Computed values

compound	symmetry	theory	result
CuVF6	P-1	r2SCAN	vibrational free energy (50 K) 56 meV/atom; vibrational free energy (100 K) 54 meV/atom; vibrational free energy (200 K) 42 meV/atom; vibrational free energy (298 K) 22 meV/atom; vibrational free energy (600 K) -76 meV/atom; vibrational free energy (1000 K) -264 meV/atom
In4PS3	I4/mmm	r2SCAN with the coupling to phonons	Sommerfeld coefficient γ in r2SCAN, with any correction for spin-orbit coupling 12.73 mJ/(mol K²)
SnPbCd2Cs4	Amm2	r2SCAN shifted to the HSE06 gap	calculated onset above band gap 0.37 eV; onset of direct absorption at 10 per μm 1.51 eV; direct absorption at 589 nm 49 per μm; efficiency of an ideal solar cell 0.5 μm thick by direct absorption 16.9 %
ZnSc3N2	P63/mmc	r2SCAN	electrons per atom (filled shells, Zn 3d) 10; band centre from the Fermi level (filled shells, Zn 3d) -6.85 eV; electrons per atom (filled shells, Sc 3d) 1.6; band centre from the Fermi level (filled shells, Sc 3d) -2.73 eV; electrons per atom (filled shells, N 2p) 4.3; band centre from the Fermi level (filled shells, N 2p) -3.91 eV